Simulation summary

According to OFR2, HfTiMnAu in P4mm has a N(E) within ~0.2 eV of EF of 0.779 states/eV per atom and an average electron speed at the Fermi level of 3.402 10⁵ m/s.
According to MS2, tetragonal TiAgAl2 in P4/mmm, #123 has a N(E) within ~0.2 eV of EF of 0.498 states/eV per atom and an average electron speed at the Fermi level of 4.184 10⁵ m/s.
At the DFT (LDA) level, monoclinic PdGeSe4 in P2/m, #10 (+3% equibiaxial strain in (100)) shows a N(E) within ~0.2 eV of EF of 0.288 states/eV per atom.
At the r²SCAN+SOC level, Cu2Ni3Sn2 in Cm shows a N(E) within ~0.2 eV of EF of 0.617 states/eV per atom.
At the DFT-HSE06 level, Nb2BSb in P63/mmc (on the lattice of Nb2BAs) shows a N(E) within ~0.2 eV of EF of 0.232 states/eV per atom.
According to DFT-PBEsol, cubic Ti6Cd2C in Fm-3m, #225 (in the unit cell of Ti6Al2C) has a N(E) within ~0.2 eV of EF of 1.353 states/eV per atom.
At the DFT-r2SCAN level, hexagonal NbS in P-6m2, #187 (-1% equibiaxial strain in (10-10)) shows a N(E) within ~0.2 eV of EF of 0.592 states/eV per atom, an average electron speed at the Fermi level of 5.774 10⁵ m/s, a strain energy per atom of 3.580 meV atom⁻¹ and a mean in-plane stress (negative in compression) of -3.738 GPa.
According to r²SCAN+rVV10, TiMoS3Se in P3m1 (+2.25% uniaxial strain along [11-20], other dimensions held) has a N(E) within ~0.2 eV of EF of 0.376 states/eV per atom.
According to DFT-HSE06, MoIr3Pt2 in C2/m (on the lattice of MoIr3Co2) has a N(E) within ~0.2 eV of EF of 0.580 states/eV per atom.
At the DFT-PBEsol level, orthorhombic ordered Sn0.5Ge2.5C in Cmm2, #35 shows a N(E) within ~0.2 eV of EF of 0.210 states/eV per atom.
At the MS0 level, tetragonal Ta2Co in I4/mcm, #140 (-2% equibiaxial strain in (110)) (remark: doubtful: the average over energy may be far from the value at the Fermi level itself, and can even change the other way) shows a N(E) within ~0.2 eV of EF of 0.829 states/eV per atom.
At the OFR2 level, tetragonal HfIr2Zn in P4/mmm, #123 shows a N(E) within ~0.2 eV of EF of 0.195 states/eV per atom and an average electron speed at the Fermi level of 5.940 10⁵ m/s.
At the DFT-HSE06 level, tetragonal Zr2NiIn in P4/mmm, #123 (remark: doubtful) shows a N(E) within ~0.2 eV of EF of 0.810 states/eV per atom.
At the HLE17 level, C40 TiSi2 in P6_222, #180 shows a N(E) within ~0.2 eV of EF of 0.443 states/eV per atom.
According to BEEF-vdW, cubic TaNb6Ag in Pm-3, #200 (remark: doubtful: the average over energy may be far from the value at the Fermi level itself, and can even change the other way) has a N(E) within ~0.2 eV of EF of 1.416 states/eV per atom.
According to sX-LDA, tetragonal BaMgCu in P4/nmm, #129 has a N(E) within ~0.2 eV of EF of 0.741 states/eV per atom.